First-principles data

Calculations on VCrLiO₄ [Imma] with r2SCAN+U (remark: the magnetic order is undecided) yield a total magnetic moment of 0.00 μB per formula unit.

With r2SCAN, we obtain for C14 Mg₂Sr a net magnetisation per formula unit of 0.00 μB.

With r2SCAN, we obtain for Ag2CdSiTe3S [Cm] a net magnetic moment of 0.00 μB per formula unit.

Calculations on Ni₁₀LaBa [Pmmm] with r2SCAN yield a total magnetic moment of 4.15 μB per formula unit.